formula, space group, system, functional, result
TaPt, P4/nmm, +1.5% biaxial strain in the (100) plane, DFT-r2SCAN, lowest optical phonon at the zone centre (negative if imaginary) 108.3 cm⁻¹
CuBiS2, R-3m, -, DFT-r2SCAN, lowest optical phonon at the zone centre (negative if imaginary) 47.44 cm⁻¹; mean electronic relative permittivity 8.517; long-wavelength refractive index (mean over directions) 2.918
rhombohedral As4B4InN, R3m, -, PET-MAD-S 1.6 (machine-learned potential), lowest optical phonon at the zone centre (negative if imaginary) 61.51 cm⁻¹
trigonal Li2NaO9Ta3, P-3m1, -, MACE-MPA-0 (machine-learned potential), lowest optical phonon at the zone centre (negative if imaginary) -99.52 cm⁻¹
cubic MoNbPtTi, F-43m, -, DFT-PBEsol, lowest optical phonon at the zone centre (negative if imaginary) 150.1 cm⁻¹
beta-GaS, -, "+2.4% shear, axes [1-100] and [0001]", rVV10, lowest optical phonon at the zone centre (negative if imaginary) 22.27 cm⁻¹
monoclinic Ba2CaS4Sr, P2/m, -, PET-OMAD-S (machine-learned potential), lowest optical phonon at the zone centre (negative if imaginary) 66.53 cm⁻¹
Cd5Se3Te2, Imm2, -, DFT-PBEsol, lowest optical phonon at the zone centre (negative if imaginary) 29.90 cm⁻¹
trigonal PtS4Se2Sn2, P3m1, at the lattice parameters of Ti2PtS4Se2, r2SCAN+D3(BJ), lowest optical phonon at the zone centre (negative if imaginary) 28.88 cm⁻¹
ScGa3Al2N6, P-4m2, -, DFT-PBEsol, lowest optical phonon at the zone centre (negative if imaginary) 93.20 cm⁻¹; mean electronic relative permittivity 5.717; mean lattice thermal conductivity at 300 K 59.95 W/(m K); lattice thermal conductivity across the c axis at 300 K 76.72 W/(m K); lattice thermal conductivity along the c axis at 300 K 26.42 W/(m K); mean lattice thermal conductivity at 300 K with a single isotope of each element 63.07 W/(m K)
trigonal Mg6S5Se, P-3m1, -, DFT-HSE06, lowest optical phonon at the zone centre (negative if imaginary) 69.45 cm⁻¹
monoclinic Pb3S2Se, C2/c, "under biaxial strain of -2.4% in the (001) plane, other dimensions fixed", PET-OMat-S (machine-learned potential), lowest optical phonon at the zone centre (negative if imaginary) 42.35 cm⁻¹
trigonal PSe2Y3, P-3m1, -, PET-OMat-S (machine-learned potential), lowest optical phonon at the zone centre (negative if imaginary) 93.76 cm⁻¹
trigonal CaGa2Ni2Sc, P-3m1, -, DFT-r2SCAN, lowest optical phonon at the zone centre (negative if imaginary) 94.53 cm⁻¹
rhombohedral CdSe2Te2Zn3, R3m, -, PET-OMat-S (machine-learned potential), lowest optical phonon at the zone centre (negative if imaginary) 27.70 cm⁻¹
ZrSn2S2Se4, C2/m, -, rVV10, lowest optical phonon at the zone centre (negative if imaginary) 19.34 cm⁻¹
tetragonal HI2K, I4/mcm, -, DFT-HSE06, lowest optical phonon at the zone centre (negative if imaginary) 24.38 cm⁻¹
tetragonal Ba2CsF5, I4/mmm, -, PET-MAD-S 1.6 (machine-learned potential), lowest optical phonon at the zone centre (negative if imaginary) -73.70 cm⁻¹
orthorhombic AlSi2Y2, Immm, -, DFT-HSE06, lowest optical phonon at the zone centre (negative if imaginary) 147.8 cm⁻¹
monoclinic AgAsCl6Cs, C2, "under uniaxial strain of +1% in the [001] direction, other dimensions fixed", PET-OMAD-S (machine-learned potential), lowest optical phonon at the zone centre (negative if imaginary) 29.23 cm⁻¹
rhombohedral SSiTe, R-3m, -1.5% isotropic strain within the (0001) plane, rVV10, lowest optical phonon at the zone centre (negative if imaginary) 22.04 cm⁻¹
trigonal Cl6KLiPd, P312, -, DFT-PBEsol, lowest optical phonon at the zone centre (negative if imaginary) 37.57 cm⁻¹; mean electronic relative permittivity 3.588; long-wavelength refractive index (mean over directions) 1.894
monoclinic Al2InN4Sc, P2/m, at 4 GPa, DFT-r2SCAN, lowest optical phonon at the zone centre (negative if imaginary) 162.9 cm⁻¹; mean lattice thermal conductivity at 300 K 17.36 W/(m K); mean lattice thermal conductivity at 300 K with a single isotope of each element 17.38 W/(m K)
HfCu4ZnAl2, P4/mmm, -, DFT-PBEsol, lowest optical phonon at the zone centre (negative if imaginary) 67.18 cm⁻¹